{"compound": "Co₃BeSi₄", "space_group": "C2/m", "method": "PBEsol", "bulk modulus [GPa]": 195}
{"compound": "L10 manganese aluminum", "method": "r2SCAN", "bulk modulus [GPa]": 116}
{"compound": "Ti₄MoGa", "space_group": "P4/mcc", "method": "PBEsol", "bulk modulus [GPa]": 132}
{"compound": "SrMnFeC₂", "space_group": "I4̄m2", "method": "r2SCAN", "bulk modulus [GPa]": 92}
{"compound": "Ti₄NiSb₂", "space_group": "I4/mcm", "method": "r2SCAN", "bulk modulus [GPa]": 97}
{"compound": "Ba", "space_group": "Im-3m", "measured": "bulk modulus = 10 GPa", "method": "PBEsol, Reuss's bound at 300 K, on the crystal relaxed again in that", "bulk modulus [GPa]": 9}
{"compound": "Be₄IrAl", "space_group": "F4̄3m", "method": "PBEsol", "bulk modulus [GPa]": 190}
{"compound": "Ni₂PbGa₂", "space_group": "P6₃/mmc", "system": "with the lattice vectors of Pt₂PbGa₂", "method": "r2SCAN", "bulk modulus [GPa]": 38}
{"compound": "KV₃Si₆O₁₇", "space_group": "Cm", "method": "r²SCAN+U+rVV10", "bulk modulus [GPa]": 48}
{"compound": "InGaS3", "space_group": "Cmc21", "method": "r²SCAN+rVV10", "bulk modulus [GPa]": 40}
{"compound": "LaRuBN", "space_group": "P4/nmm", "method": "MACE-MPA-0 (machine-learned potential)", "bulk modulus [GPa]": 119}
{"compound": "BaB₂Se₄", "space_group": "I4/m", "method": "r2SCAN", "bulk modulus [GPa]": 27}